{"formula": "CaRh", "sg": "#63", "xc": "r2SCAN meta-GGA", "DOS(E_F) [per eV per atom]": 0.47}
{"formula": "MnGaSe3", "sg": "#36", "xc": "r2SCAN+rVV10", "DOS(E_F) [per eV per atom]": 0.25}
{"formula": "Y6PSe2S3", "sg": "#12", "xc": "r2SCAN meta-GGA", "DOS(E_F) [per eV per atom]": 0.37}
{"formula": "BaMn3(BO3)4", "sg": "#155", "xc": "r2SCAN+U", "DOS(E_F) [per eV per atom]": 0.14}
{"formula": "Sr2AuO3", "sg": "#71", "xc": "r2SCAN meta-GGA", "DOS(E_F) [per eV per atom]": 0.071}
{"formula": "Y3Rh4Ga2", "sg": "#12", "xc": "r2SCAN meta-GGA", "DOS(E_F) [per eV per atom]": 0.48}
{"formula": "Cu3SiSe2S2", "sg": "#5", "xc": "r2SCAN meta-GGA", "DOS(E_F) [per eV per atom]": 0.75}
{"formula": "SrLa2Ga6", "sg": "#191", "xc": "r2SCAN meta-GGA", "DOS(E_F) [per eV per atom]": 0.47}
{"formula": "Ni(NO3)3", "sg": "#46", "xc": "r2SCAN+U", "DOS(E_F) [per eV per atom]": 0.13}
{"formula": "Sc3CoGa3", "sg": "C2/m", "xc": "r2SCAN meta-GGA", "DOS(E_F) [per eV per atom]": 0.50}
{"formula": "Nb12WSn3", "sg": "#47", "xc": "r2SCAN meta-GGA", "DOS(E_F) [per eV per atom]": 0.84}